Calculated properties

Calculations on a RuAl2 (101)/AlGaN2 (100) [wurtzite (11-20)] stack with r2SCAN+rVV10 yield a work of separation of 2.49 J/m², a shortest distance across of 1.86 Å and an interface dipole of 0.03 eV.
Calculations on GaInZn4O7 [P63/mmc] with PBE0 yield a computed band gap of 3.50 eV. Experiment gives GaInZn4O7 (amorphous) an optical gap of 2.85 eV (298 K, nominal target composition, film Zn content differs, Tauc plot).
Calculations on Pt4PdCoFe2 [P4mm] with r2SCAN yield a shear modulus of 85.7 GPa, a Young's modulus of 228 GPa, a Poisson ratio of 0.33, a density of 15.6 g/cm³, a hydrostatic bulk modulus of 221 GPa and a universal anisotropy index of 0.90.
With PBEsol, we obtain for Co3Ag2Ir [P2/m] a density of states within about 0.2 eV of the Fermi level of 1.224 states/eV per atom, a spin polarisation near the Fermi level of -61.54 %, a shear modulus (Hill average) of 63.02 GPa, a Young's modulus (Hill average) of 170.1 GPa, a largest spin moment on one atom of 1.798 μB and a Poisson's ratio (Hill average) of 0.349.
Calculations on In3BP4 [P-4m2] with PBEsol yield a lowest optical phonon at the zone centre (negative if imaginary) of 47.48 cm⁻¹, a mean lattice thermal conductivity at 300 K of 8.059 W/(m K), a lattice thermal conductivity across the c axis at 300 K of 8.608 W/(m K) and a mean lattice thermal conductivity at 300 K with a single isotope of each element of 8.079 W/(m K).
Calculations on P4/nmm ZrSiS(001) on Fd-3m LaNi2(100) with r2SCAN+rVV10 yield a work of separation of 1.83 J/m², a shortest distance across of 2.23 Å and a contact potential of 1.40 eV.
With HSE06, we obtain for substitutional C on the Al site in corundum (aluminium oxide) a transition level above valence band (+1/0) of 4.68 eV and a transition level below conduction band (+1/0) of 3.41 eV.
Calculations on Tl2TeI4Cl2 [C2/m] with r2SCAN+rVV10 yield a field gradient Vzz (Tl) of -4.26 ×10²¹ V/m², a field gradient's asymmetry (Tl) of 0.88, a field gradient Vzz (Te) of 21.3 ×10²¹ V/m², a field gradient's asymmetry (Te) of 0.01, a field gradient Vzz (I) of 52.1 ×10²¹ V/m² and a field gradient's asymmetry (I) of 0.14.
With r2SCAN, we obtain for spinel CdEr2S4 (at 300 K) a cubic forces at classical thermal displacements percent of harmonic of 20, a four phonon percent of heat carrying phonons scattering of 10 and a tunnelling percent of conductivity of 3.
With HSE06, we obtain for CoSi2(001)/Si(001) interface, sevenfold-coordinated structure, with Mo substituted for Co (1.69×10¹⁴ per cm²) (remark: another sort of site lies lower; the contact is strongly strained; a lone dopant may differ; an idealized interface; the same calculation in r2SCAN failed its lab check) a segregation energy (from the interior of CoSi2) of -0.68 eV.
With r2SCAN+rVV10, we obtain for Sr2USe5H [Cmc21] an energy above hull of 42 meV/atom, a cohesive energy of 4.42 eV/atom, a density of 5.74 g/cm³ and a formation energy with spin-orbit coupling of -1.567 eV/atom.
With r2SCAN+rVV10, we obtain for ZnTl2Br8 [C2/m] a hole mass (along b) of 0.70 m_e, a hole mass (at 8° from the normal to the ab plane) of 5.7 m_e and a hole mass (at 8° from a) of 8.6 m_e.